DFT results

chalcopyrite MgP2Sn, point defect V_Mg, in the growth regime where the defect forms most readily; r2SCAN with HSE06 band edges (remark: further charges may be stable); formation energy with Fermi level at valence band top (charge +1) 1.94 eV; formation energy with Fermi level at valence band top (charge 0) 2.80 eV; formation energy with Fermi level at valence band top (charge -2) 4.78 eV
CdCu2S4Sn (Pmn2_1), electron self-trapping; r²SCAN (remark: no self-trapped carrier was found); trapping energy 0.00 eV
Ba4NiO6 (R-3c), at a temperature of 300 K; r2SCAN+U; frequency below which heat is carried (50%) 43 cm-1; frequency below which heat is carried (90%) 164 cm-1
MoV3W (C2/m); r²SCAN; elastic constant (C11) 297 GPa; elastic constant (C12) 197 GPa; elastic constant (C13) 214 GPa; elastic constant (C22) 293 GPa; elastic constant (C23) 213 GPa; elastic constant (C33) 253 GPa
AuPtRhSc (Pmmm); r²SCAN; electrons per atom (filled shells, Sc 3d) 1.8; band centre from the Fermi level (filled shells, Sc 3d) -2.75 eV; electrons per atom (filled shells, Rh 4d) 8.4; band centre from the Fermi level (filled shells, Rh 4d) -1.92 eV; electrons per atom (filled shells, Pt 5d) 9.0; band centre from the Fermi level (filled shells, Pt 5d) -3.10 eV
Fe6IrNi (Cmmm); r²SCAN; field gradient's asymmetry (Ni) 0.04
AgCd2Sc (Fm-3m); r²SCAN (remark: without LO-TO splitting); highest zone-center phonon frequency 209 cm⁻¹
KSr3(CO3)4 (R32); r²SCAN; plasma frequency 0.61 eV; rms Fermi velocity 0.56 ×10⁵ m/s; resistivity times mean free path 76.3 ×10⁻¹⁶ Ω m²; lowest plasma frequency 0.47 eV; highest plasma frequency 0.68 eV; resistivity times mean free path along best axis 65.6 ×10⁻¹⁶ Ω m²